DFT results

r²SCAN gives a (111)-oriented surface of AlPd (P213) (Pd termination above 3 Al and, on the other side, Al termination above 3 Pd) a mean surface energy of 1.84 J/m² and a mean tensile surface stress averaged over directions of 1.2 N/m.

r²SCAN predicts that Al4LaNaSi4 (P4/mmm) has a density of 3.30 g/cm³, an energy above competing phases of 57 meV/atom, a cohesive energy of 4.03 eV/atom and a states at Fermi level of 0.21 per eV per atom.

r²SCAN gives AuPd12Pt5 (C2/m) a sizes of spin moments (with spin-orbit coupling, Pd) of 0.10 μB, a sizes of spin moments (with spin-orbit coupling, Pt) of 0.13 μB and a net spin moment (with spin-orbit coupling) of 1.82 μB per formula unit.

HSE06 gives the point defect C_i in Al28.57Mg14.29O57.14 glass (site-averaged) (remark: this method failed its lab check; a learned potential made the glass) a transition level above valence band (+2/-1) of 3.37 eV and a transition level below conduction band (+2/-1) of 1.81 eV.